Dy2OS2 (P21/c), O vacancy, in the growth that favours it most | r²SCAN with HSE06 band edges (remark: further charges may be stable) | defect formation energy E^f for a mid-gap Fermi level 0.71 eV
cesium magnesium telluride Cs2Mg24Te25 (I-4m2) | r²SCAN+rVV10 | heat of formation -1.0 eV per atom
Zr2Se (P63/mmc) | DFT (r2SCAN) | DOS at the Fermi level 0.47 per eV per atom
barium erbium silver selenide BaErAgSe3 (Cmcm) | r²SCAN+rVV10 | elastic constant C11 104 GPa | elastic constant C12 37.1 GPa | elastic constant C13 26.7 GPa | elastic constant C22 77.6 GPa | elastic constant C23 30.3 GPa | elastic constant C33 103 GPa
strontium calcium gold antimonide SrCaAuSb (F-43m) | DFT-PBEsol (remark: without LO-TO splitting) | highest Γ-point phonon frequency 153 cm-1
PbB4O7 (Pmn21), Cl on O's site, site 2a at 0 0.76 0.39 | r²SCAN with HSE06 band edges (remark: further charges may be stable) | emission FWHM at 300 K for hole capture in charge state 0 0.70 eV
Tl2PdI2Br4 (C2/m) | hybrid DFT (HSE06) | calculated band gap 0.7 eV
TeS2(1 0 0) surface (C2) | r²SCAN+rVV10 | surface IP 5.6 eV
ScIn(BO3)2 (R-3), beryllium-on-boron substitution (BeB), in the growth environment that most promotes this defect | r²SCAN with HSE06 band edges (remark: further charges may be stable) | defect formation energy E^f for a mid-gap Fermi level 0.67 eV
C (Fd-3m), complex formed by a carbon vacancy and a boron substitutional (VC–BC) | hybrid DFT (HSE06) (remark: B_C–v_C(-3) may not be converged) | (2−/3−) level relative to the valence band maximum 5.12 eV | (2−/3−) level's depth below the conduction band minimum 0.18 eV
yttrium aluminum sulfide Y4AlS3 (Cmmm) | DFT (r2SCAN) | volume-normalized absorption cross section of a small nanosphere in water (400–700 nm) 27 μm²/μm³ | volume-normalized absorption cross section of a small nanosphere in water (700–1350 nm) 9.5 μm²/μm³
w-AlN, complex formed by a zirconium-on-aluminum substitution and a gallium-on-aluminum substitution (ZrAl–GaAl) | hybrid DFT (HSE06) | complex binding energy (energy cost of separating the pair) for E_F at the VBM 0.02 eV | complex binding energy (energy cost of separating the pair) for E_F at midgap 0.02 eV | complex binding energy (energy cost of separating the pair) for E_F at the CBM -0.04 eV | complex binding energy (energy cost of separating the pair) for neutral defects -0.01 eV
Co3Pd4Ni (Pmm2), +1% uniaxial strain along [010] | hybrid DFT (HSE06) | net magnetization 1.1 μ_B/atom
Na3Ca2NpS6 (C2/m) | r²SCAN shifted to the HSE06 gap | n_∞ 2.24 | optical dielectric constant 5.03 | refractive index at a wavelength of 589 nm 2.48 | long-wavelength birefringence 0.088 | refractive-index anisotropy at 589 nm 0.169 | direct absorption onset at α = 1 μm⁻¹ 2.01 eV
Ca2As (I4/mmm) | r²SCAN+SOC (remark: The undoped crystal's own electrons and holes change the coefficient by 10 μV/K or more up to 10²¹ per cm³ at 300 K, up to 10²¹ at 600 K and up to 10²¹ at 900 K, and the second set's often at heavier doping and lower temperature too. Those values, of which some even have their sign reversed, hang on the overlap, and on giving electrons and holes the same relaxation time. r2SCAN can close a real gap. HSE06 gives these bands a gap of 0.39 eV) | S_undoped(300 K) with DOS scattering -99 μV/K | S_undoped(600 K) with DOS scattering -90 μV/K | S_undoped(900 K) with DOS scattering -85 μV/K
ordered Ga0.25Al0.75N (Pm), electrons in the conduction band | r²SCAN+SOC | Seebeck coefficient S at T = 600 K and doping concentration 1e+18 cm⁻³ -424 μV/K | Seebeck coefficient S at T = 600 K and doping concentration 1e+19 cm⁻³ -232 μV/K | Seebeck coefficient S at T = 600 K and doping concentration 1e+20 cm⁻³ -81 μV/K
SrRh6B4 (P6/mmm) | DFT (r2SCAN) | worst-axis ρ_0λ 24.0 ×10⁻¹⁶ Ω m²
intermetallic FePdPt6 (P4/mmm) | DFT (r2SCAN) | heat of formation -0.2 eV per atom
intermetallic Ca2PtCu2 (Immm) | DFT (r2SCAN) | spectral position of the reflectivity minimum 560 nm | reflectance at the dip 44 %
cesium rubidium indium bromide CsRb2InBr4 (P2/m) | DFT (LDA) | volume 37 Å^3/atom
Sr2YBiO6 (P21/c) | r²SCAN+SOC | spin-splitting energy ΔE (VB) 0.00 meV | spin-splitting parameter α of the valence band 0.00 eV Å | spin-orbit-induced spin splitting in the conduction band 0.00 meV | linear spin-splitting coefficient of the conduction band 0.00 eV Å
AgAuZnGa (F-43m) | DFT (r2SCAN) | DOS at the Fermi level 0.19 per eV per atom
Ti2Ni9As (P4/mmm) | DFT (r2SCAN) | real part of the dielectric function at 633 nm -2.2 | ε″(633 nm) 33
Y2CoNiC (P4/mmm) | DFT (r2SCAN) | electric field gradient V_zz at Ni 1.85 ×10²¹ V/m² | asymmetry parameter of the electric field gradient at Ni 0.00 | magnitude of e²qQ/h at the Ni site 7.25 MHz | highest ν_NQR(Ni) 3.63 MHz | electric field gradient V_zz at C -2.81 ×10²¹ V/m² | asymmetry parameter of the electric field gradient at C 0.00
LiHg2BSe4 (I-4), (001)-plane biaxial strain: +3%, cell clamped out of plane | DFT-PBEsol | lowest q = 0 optical phonon frequency ν_opt (minus sign if imaginary) 29.50 cm-1
C34H24N6O10Zn2 (P-1) | r²SCAN+rVV10 | elastic constant C45 2.2 GPa | elastic constant C46 -3.7 GPa | elastic constant C56 -1.0 GPa
Os2OF8 (C2/m), osmium-189 Mössbauer spectra | r²SCAN+rVV10 | Os isomer shift relative to a ¹⁸⁹Ir source 0.27 mm/s
calcium nickel boride CaNi2B2 (C2/c) | DFT (r2SCAN) | elastic constant C46 -13.7 GPa
intermetallic HfTaRu2 (Fm-3m) | DFT (r2SCAN) | distance between the nearest hafnium and ruthenium atoms 2.76 Å | distance between the nearest tantalum and ruthenium atoms 2.76 Å
LiBeN (P21/c), N vacancy | r²SCAN with HSE06 band edges | (3+/2+) level relative to the valence band maximum 0.22 eV | (3+/2+) level's depth below the conduction band minimum 3.68 eV | (2+/1+) level relative to the valence band maximum 0.93 eV | (2+/1+) level's depth below the conduction band minimum 2.97 eV | (1+/0) level relative to the valence band maximum 3.20 eV | (1+/0) level's depth below the conduction band minimum 0.70 eV
intermetallic TaVIr6Al4 (I4/mmm), +2.4% [001] uniaxial strain, lateral dimensions fixed | DFT-PBEsol | lowest q = 0 optical phonon frequency ν_opt (minus sign if imaginary) 83.63 cm-1
Ba2NpF8 (C2/m) | DFT (r2SCAN) | E_hull 1 meV atom⁻¹ | cohesive energy 5.54 eV per atom | crystallographic density D_x 6.43 g/cm^3 | formation enthalpy with spin-orbit coupling -4.135 eV per atom